crystal; space group; theory; result
NaAg2Bi; P6/mmm, hexagonal; DFT-r2SCAN; "crystallographic density D_x 5.50 g/cm3; energy above the lowest-energy combination of other phases 248 meV atom⁻¹; cohesive energy E_c 2.22 eV per atom; electronic DOS g(E_F) 0.22 per eV per atom"
K2CoH5; P4/mmm, tetragonal; DFT-r2SCAN; "crystallographic density D_x 2.10 g/cm3; cohesive energy E_c 2.48 eV per atom"
orthorhombic perovskite YbCrO3; -; r2SCAN+U; "crystallographic density D_x 8.48 g/cm3; energy above the lowest-energy combination of other phases -31 meV atom⁻¹"
Ca2FeCrO5; Ima2, orthorhombic; r2SCAN+U; "crystallographic density D_x 4.06 g/cm3; energy above the lowest-energy combination of other phases 10 meV atom⁻¹"